Computed values

* Ta2FeRuAs2 (Pm): DFT (r2SCAN) electron effective mass me* at 16° from the (001) normal 0.35 mₑ, effective electron mass m*e (⊥ to that direction) 0.34 mₑ
* Al2Sc2GeO8 (C2/m, no. 12): MACE-MPA-0+D3(BJ) (machine-learned potential) G_VRH 70.78 GPa, modulus of elasticity (Hill average) 184.6 GPa, Γ-point frequency of the computational cell's topmost phonon branch 772.4 cm⁻¹, νH 0.304, isotropic aggregate VP 7.757 km/s, shear sound speed (polycrystalline) 4.114 km/s